First-principles data

| crystal | space group | functional | result |
|---|---|---|---|
| KLaHfBiO$_6$ | No. 216 | GGA-PBEsol | volume of the conventional unit cell 592.0 Å³; number of atoms in the cell 40; volume per atom 14.80 Å³ |
| La$_3$Co$_7$Al$_2$ | No. 166 | r2SCAN meta-GGA | volume of the conventional unit cell (hexagonal axes, Z = 3) 587.5 Å³; volume per atom 16.32 Å³ |
| Ag$_2$LiAsSe$_4$ | No. 82 | HSE06 hybrid DFT | volume of the conventional unit cell 406.9 Å³; number of formula units Z 2 |
| LiBGeS$_4$ | No. 82 | MS0 | volume of the conventional unit cell 265.1 Å³; number of formula units Z 2; volume per atom 18.94 Å³ |